Calculated properties

compound, symmetry, case, method, result
F6InNa2Tl, #146, -, DFT-r2SCAN, hull distance 42 meV atom⁻¹; crystal binding energy relative to isolated atoms 3.90 eV atom⁻¹; volumetric mass density 5.01 g/cm3; ΔE_f with SOC -2.685 eV atom⁻¹
CrO4Ru, #65, -, r²SCAN+U, volumetric mass density 5.93 g/cm3
ordered In0.875Al0.125P, #216, "neutral Al vacancy defect, aluminum-rich environment", r²SCAN+rVV10, defect formation energy (no ionic relaxation) 5.58 eV
Mn5N2Zn, #65, (010)-oriented surface, DFT-r2SCAN, specific surface energy 1.06 J m-2